DFT results

PbAs4Se7 (space group No. 164) | rev-vdW-DF2 | unit cell volume (12 atoms) 286.5 Å³ | volume per atom 23.87 Å³
BeTe (space group No. 164) | LDA | unit cell volume (Z = 2) 89.20 Å³ | volume per atom 22.30 Å³
BaCaSb (space group I4/mmm) | r2SCAN+rVV10 | unit cell volume (Z = 4) 446.6 Å³
KAgTiF6 (space group No. 149) | BLYP | unit cell volume 166.5 Å³ | number of atoms in the cell 9
CuAg3Ge4P4S4 (space group No. 160) | PET-MAD-S 1.6 (machine-learned potential) | unit cell volume (hexagonal axes) 1004 Å³ | number of formula units Z 3
LiOH·H2O (space group No. 12) | HSE06+D3 | unit cell volume 175.7 Å³ | number of formula units Z 4
Nb2Co2GeTi (space group No. 26) | MACE-MPA-0 (machine-learned potential) | unit cell volume (12 atoms) 175.5 Å³
RuRhAl2 (space group No. 123) | SG4 | unit cell volume 52.52 Å³ | number of formula units Z 1
LaMg5Ga2 (space group No. 71) | WC | unit cell volume (16 atoms) 366.2 Å³
Li2NpTe2 (space group I4/mmm) | PBE | unit cell volume 236.6 Å³ | number of atoms in the cell 10
Fe21Al2B6 (space group No. 225) | r2SCAN | unit cell volume 1217 Å³ | number of atoms in the cell 116 | volume per atom 10.49 Å³
SnSSe (space group No. 49) | LDA | unit cell volume 349.2 Å³ | number of atoms in the cell 12 | volume per atom 29.10 Å³
CdGa4Bi4Se (space group No. 160) | PET-OMat-S (machine-learned potential) | unit cell volume (hexagonal axes) 994.4 Å³ | number of formula units Z 3
BaZnO2 (space group P3121) | r2SCAN | unit cell volume 201.5 Å³ | number of formula units Z 3
Ag2PbSbI (space group No. 156) | LDA | unit cell volume (Z = 1) 138.3 Å³
CdZnIn4O8 (space group R3m) | LDA | unit cell volume (hexagonal axes) 546.6 Å³ | number of formula units Z 3
Li2CeI8 (space group No. 12) | r2SCAN+rVV10 | unit cell volume (22 atoms) 983.8 Å³
CaSc2Mg (space group No. 99) | r2SCAN | unit cell volume 111.6 Å³ | number of formula units Z 1
ScInGa2N4 (space group No. 6) | PET-MAD-S 1.6+D3(BJ) (machine-learned potential) | unit cell volume 103.5 Å³ | number of formula units Z 1
Na2BiInSe4 (space group No. 10) | LDA | unit cell volume (Z = 1) 195.6 Å³ | volume per atom 24.44 Å³
NiFe2Se4 (space group C2/m) | r2SCAN | unit cell volume 258.3 Å³ | number of atoms in the cell 14 | volume per atom 18.45 Å³
Sr3Ga2O6 (space group R-3c) | r2SCAN | unit cell volume (hexagonal axes, 66 atoms) 1029 Å³
C12H12Br4CuN2 (space group No. 2) | HSE06+D3(BJ) | unit cell volume (31 atoms) 373.5 Å³
Al3PAs2 (space group No. 44) | PBEsol | unit cell volume (12 atoms) 264.1 Å³ | volume per atom 22.01 Å³
Ba4ZrPb3O12 (space group No. 229) | SevenNet-0 (machine-learned potential) | unit cell volume 649.9 Å³ | number of formula units Z 2
In2Ta4MoSe10 (space group No. 164) | rev-vdW-DF2 | unit cell volume 383.9 Å³ | number of atoms in the cell 17
Hf2ZrNbO8 (space group No. 21) | PBE | unit cell volume 337.5 Å³ | number of formula units Z 2 | volume per atom 14.06 Å³
SbNTe (space group No. 14) | rVV10 | unit cell volume 413.4 Å³ | number of atoms in the cell 12
Sb2Te3 (space group Pnma) | PBE+D3 | unit cell volume (20 atoms) 686.5 Å³
antifluorite Li2Se (space group Fm-3m) | LDA | unit cell volume 203.3 Å³ | number of formula units Z 4
layered perovskite Ag2La2Ti3O10 | PBE | unit cell volume (Z = 2) 435.5 Å³ | volume per atom 12.81 Å³
Y4Zr2CN5 (space group No. 12) | BEEF-vdW | unit cell volume 337.3 Å³ | number of atoms in the cell 24